{"formula": "C11H7N5", "sg": "Cc", "xc": "r2SCAN+rVV10", "hydrostatic pressure coefficient of the energy gap [meV/GPa]": -90.5, "calculated derivative of the band gap with respect to ln V [eV]": 1.16, "calculated derivative of the smallest direct gap with respect to ln V [eV]": 1.00, "bulk modulus [GPa]": 12.8}
{"formula": "Cs2Ca2BiSb", "sg": "P4mm", "xc": "r2SCAN+rVV10", "hydrostatic pressure coefficient of the energy gap [meV/GPa]": 207, "calculated derivative of the band gap with respect to ln V [eV]": -3.93, "calculated derivative of the smallest direct gap with respect to ln V [eV]": -3.63, "bulk modulus [GPa]": 19.0}
{"formula": "monoclinic SiTe2", "sg": "P2_1/c, monoclinic", "xc": "r2SCAN+rVV10", "hydrostatic pressure coefficient of the energy gap [meV/GPa]": -241, "calculated derivative of the band gap with respect to ln V [eV]": 3.35, "calculated derivative of the smallest direct gap with respect to ln V [eV]": 1.44, "bulk modulus [GPa]": 13.9}
{"formula": "orthorhombic SiS", "sg": "Cmc2_1, orthorhombic", "xc": "r2SCAN+rVV10", "hydrostatic pressure coefficient of the energy gap [meV/GPa]": 50.9, "calculated derivative of the band gap with respect to ln V [eV]": -1.14, "calculated derivative of the smallest direct gap with respect to ln V [eV]": -3.05, "bulk modulus [GPa]": 22.3}
{"formula": "LiAgO", "sg": "I4/mmm", "xc": "r2SCAN", "hydrostatic pressure coefficient of the energy gap [meV/GPa]": 22.1, "calculated derivative of the band gap with respect to ln V [eV]": -1.59, "calculated derivative of the smallest direct gap with respect to ln V [eV]": -2.16, "bulk modulus [GPa]": 71.6}
{"formula": "La3(TeO6)(BO3)", "sg": "P63", "xc": "r2SCAN", "hydrostatic pressure coefficient of the energy gap [meV/GPa]": 27.4, "calculated derivative of the band gap with respect to ln V [eV]": -3.08, "calculated derivative of the smallest direct gap with respect to ln V [eV]": -2.70, "bulk modulus [GPa]": 113}
{"formula": "rhombohedral Ba2CuO2Cl", "sg": "R-3m, rhombohedral", "xc": "r2SCAN", "hydrostatic pressure coefficient of the energy gap [meV/GPa]": -6.8, "calculated derivative of the band gap with respect to ln V [eV]": 0.32, "calculated derivative of the smallest direct gap with respect to ln V [eV]": 0.32, "bulk modulus [GPa]": 46.8}
{"formula": "SrMn(AsO4)2", "sg": "C2/m", "xc": "r2SCAN+U", "hydrostatic pressure coefficient of the energy gap [meV/GPa]": 36.8, "calculated derivative of the band gap with respect to ln V [eV]": -2.30, "calculated derivative of the smallest direct gap with respect to ln V [eV]": -2.05, "d ln M/d ln V": 0.21, "bulk modulus [GPa]": 62.4}